Simulation summary

Compound & Space group & Functional & Remark & Total magnetic moment per formula unit [μB] \\
\hline
Rb$_2$Te$_5$ & No. 12 & HSEsol & - & 0.00 \\
Fe3CoB4 & Pm & r2SCAN & other calculations of this phase find no net moment & 5.37 \\
CoSbS & P213 & r2SCAN & - & 0.00 \\
Mo6NiZn3N2 & P21 & r2SCAN & - & 0.00 \\
BaZrTi$_5$O$_3$N$_5$ & No. 139 & r2SCAN & - & 0.00 \\
TiTaVO$_6$ & No. 109 & r2SCAN+U & the magnetic order is undecided & 2.00 \\
LiCu$_5$V$_2$O$_8$ & No. 111 & r2SCAN+U+rVV10 & - & 0.00 \\
ZrTi$_2$Sb & No. 131 & r2SCAN & - & 0.00 \\
KNa$_4$CoO$_4$ & No. 31 & r2SCAN & - & 0.00 \\
Mn$_6$FeAlSi$_2$ & No. 87 & r2SCAN & - & 4.17 \\
PbBe$_2$BPO$_7$ & No. 7 & r2SCAN & - & 0.00 \\
CsC$_5$ & No. 65 & r2SCAN+rVV10 & - & 0.00 \\
Ti$_3$Ru$_4$Si & No. 166 & r2SCAN & - & 0.00 \\
K3MoS4 & I-43m & vdW-DF-cx & another spin order may be lower & 0.70 \\
Fe$_3$C$_2$ & No. 63 & LDA & another spin order may be lower & 3.69 \\
NaVWO$_6$ & No. 147 & r2SCAN & - & 0.00 \\